PBEsol run on LaSeO₃H (space group P2₁/m) finished: lowest ω_opt(Γ) (< 0 if imaginary) = 35.59 cm⁻¹, ⟨ε∞⟩ = 3.499, static refractive index n(0) averaged over directions = 1.871
r²SCAN+rVV10 run on TcCs₂I₅Br (space group I4mm) finished: ⟨q_Bader⟩(Cs) = 0.83 e, ⟨q_Bader⟩(Tc) = 1.11 e, ⟨q_Bader⟩(I) = -0.44 e, ⟨q_Bader⟩(Br) = -0.55 e
r²SCAN+rVV10 with HSE06 band edges run on tetragonal CuAlS₂ (110)/tetragonal ZnGeP₂ (110) stack (remark: not checked against measurements) finished: valence band offset ΔEv (positive if lower in ZnGeP₂) = -0.74 eV, conduction band offset ΔEc (positive if lower in ZnGeP₂) = 0.53 eV
r²SCAN with HSE06 band edges run on Ga₅Bi₃O₁₂ (space group Ia3̄d), lead atom occupying a bismuth lattice site (Pb_{Bi}), at the chemical potential limit most favorable to the defect finished: E_form at the VBM (q = -1) = 2.12 eV
r²SCAN+rVV10 run on YInSe3 (space group P21/m) finished: electron effective mass along b = 0.37 m₀, electron m* at 2° relative to the a axis = 0.42 m₀, electron effective mass at 2° from c* = 2.8 m₀
r²SCAN+rVV10 run on ordered Mg₀.₅Cd₀.₅Te₀.₅Se₀.₅ (space group Cc), evaluated at temperature T = 300 K finished: phonon frequency at which cumulative κ_lat reaches 50% of the total = 25 cm⁻¹, phonon frequency at which cumulative κ_lat reaches 90% of the total = 67 cm⁻¹
r²SCAN + SOC run on ordered SrI₀.₅Cl₁.₅ (space group Amm2) finished: magnitude of the valence-band spin splitting = 0.00 meV, conduction-electron spin splitting = 0.00 meV
r²SCAN run on Ti3Ni4Bi4 (space group I-42m) finished: titanium phonon band centre = 217 cm⁻¹, nickel phonon band centre = 200 cm⁻¹, bismuth phonon band centre = 105 cm⁻¹
r²SCAN run on Cu₄Si (space group I4/m), (110)-oriented surface, half a plane of Si termination above Cu finished: surface energy γ = 1.59 J/m^2
r²SCAN run on ordered YSe₀.₂₅S₀.₇₅ (space group P6₃/mmc) finished: Se-site Vzz = 4.44 ×10²¹ V/m², EFG asymmetry parameter η at the Se site = 0.00
r²SCAN+rVV10 run on amorphous Hf₀.₉₁Si₀.₀₉O₂ (remark: a learned potential made the glass) finished: Cahill-Pohl minimum thermal conductivity at 300 K = 0.93 W/m-K, Cahill minimum lattice thermal conductivity κ_min at high temperature = 1.0 W/m-K, longitudinal sound velocity = 4.90 km/s, S-wave velocity = 2.57 km/s
r²SCAN run on PdNiZr₄ (space group Cmmm) finished: modulus of the palladium nuclear quadrupole coupling e²Qq/h = 81.7 MHz, highest Pd NQR frequency = 24.5 MHz
r²SCAN run on TmCuW2O8 (space group P2/c) finished: ⟨q_Bader⟩(Tm) = 2.29 e, ⟨q_Bader⟩(Cu) = 0.96 e, ⟨q_Bader⟩(W) = 3.06 e, ⟨q_Bader⟩(O) = -1.17 e
r²SCAN run on Pt₃RhV₂ (space group Pmm2) finished: Rh-site Vzz = -5.30 ×10²¹ V/m², EFG asymmetry parameter η at the Rh site = 0.73
PET-OMAD-S (machine-learned potential) run on Ag₂MgSiTe₄ (space group I4̄2m), (100)-oriented surface, film thickness 9.4 Å (remark: doubtful: the cells may differ in a second way, such as a distortion that only some of them made, so their differences needn't come from the stated change) finished: surface energy γ = 0.53 J/m^2
PBEsol run on AgIn8Bi2 (space group C2/m), -3.6% biaxial strain in the (100) plane finished: longest Bi bond length in the first coordination shell = 3.783 Å, lattice strain perpendicular to the (100) planes = 7.562 %
r²SCAN+rVV10 shifted to the HSE06 gap run on ZnGdCsTe₃ (space group Cmcm) finished: RI at 589 nm (along a) = 2.97, refractive index nb at 589 nm = 2.65, refractive index n in the crystallographic c direction at λ = 589 nm = 2.92
r²SCAN+rVV10 with HSE06 band edges run on AgMg2InSe4 (space group I-42m), Se vacancy (remark: further charges may be stable) finished: (2+/0) transition level above the valence band = 0.78 eV, (2+/0) transition level below the conduction band = 1.43 eV
r²SCAN run on Ag3(SO4)F (space group P-43m) finished: avg. on-site spring constant k of Ag = 44 N/m, avg. on-site spring constant k of S = 1130 N/m, avg. on-site spring constant k of O = 330 N/m, avg. on-site spring constant k of F = 48 N/m
PBEsol+DMFT run on Ga₄Mn (space group Im3̄m), shear strain of +4.5% between the [110] and [001] directions (remark: not the ground state) finished: largest lasting magnetic moment of any d shell in the paramagnetic regime = 0.675 μB, largest instantaneous d-shell moment m_inst = 2.000 μB, effective mass enhancement = 1.690
PBEsol run on Si₅C₃Ge₂ (space group I4̄m2), +1.6% biaxial strain parallel to (001), zero out-of-plane strain finished: N(E) within ~0.2 eV of EF = 0.155 states/eV per atom, average of the two in-plane principal stresses (tension taken as positive) = 4.506 GPa
r²SCAN+U+rVV10 run on VScCsBr₆ (space group P312) finished: n-type DOS effective mass = 9.9 m₀, effective conduction band density of states (300 K) = 7.9e+20 cm⁻³, energy of the next same-spin conduction band above the lowest conduction band = 0.00 eV, energy offset to the CBM of the other spin channel = 0.02 eV, effective mass of a hole (m*h) = 34 m₀, density of states effective mass of holes = 13 m₀
r²SCAN+rVV10 run on Ca₃OTe₂ (space group C2/c) finished: electron effective mass at 23° from the normal to the bc plane = 0.59 m₀, effective electron mass m*e (∥ [101̄]) = 0.94 m₀, electron effective mass along b = 3.1 m₀
PBEsol run on HfZnN₂ (space group I4₁/amd) finished: formation energy per atom = -1.06 eV/atom
r²SCAN+rVV10 run on orthorhombic BaCu₂S₂ (101) on a tetragonal Pr₂O₂Te (101) substrate finished: separation work = 1.08 J/m^2, shortest film–substrate distance = 2.58 Å, interface dipole potential = 1.87 eV
r²SCAN run on Ti₄AlC₂Bi (space group P6̄m2) finished: total DOS at the Fermi energy calculated with SOC = 0.39 per eV per atom
rev-vdW-DF2 run on GaCd₂NaS₄ (space group I4̄2m) finished: formation energy per atom = -0.89 eV/atom
HSE06 run on 4H-SiC, chlorine atom occupying a carbon lattice site (Cl_{C}) finished: (0/1-) acceptor level above the valence band = 2.81 eV, (0/1-) acceptor level below the conduction band = 0.33 eV
r²SCAN+rVV10 run on hexagonal Mg (0001) on a cubic Na₂Se (110) substrate, fit 3 finished: shortest film–substrate distance = 2.67 Å, interface dipole potential = 1.12 eV
N12 run on Mn4Ir2Rh4Pt2Al3Ga (space group Fmm2) (remark: doubtful: it includes the strain energy of another functional's geometry) finished: formation energy per atom = -0.59 eV/atom
PET-OMAD-S (machine-learned potential) run on Y₂Sc₂CSn₂ (space group I4/mmm) finished: lowest ω_opt(Γ) (< 0 if imaginary) = 84.91 cm⁻¹
r²SCAN+rVV10 run on C₂₄H₂₄Cl₂CuN₈O₁₀ (space group P1̄) finished: net magnetization = 0.01 μB per atom